Computed values

Q: What does HSE give for the strontium tin fluoride SrSnF6 in Fm-3m, No. 225?
A: The theoretical lowest direct bandgap is 8.10 eV, the theoretical fundamental gap including spin–orbit effects is 8.09 eV and the theoretical Eg^dir (with SOC) is 8.09 eV.

Task: estimate the HSE result for the lanthanum gold oxide LaAuO2 in R-3m, No. 166.
Answer: theoretical lowest direct bandgap 3.82 eV

Task: estimate the r2SCAN+U result for NiSiF6 in P-31c.
Answer: theoretical lowest direct bandgap 5.40 eV

Q: What does HSE give for the potassium silver neptunium selenide K2AgNp2Se6 in P-1, No. 2?
A: The theoretical lowest direct bandgap is 0.57 eV.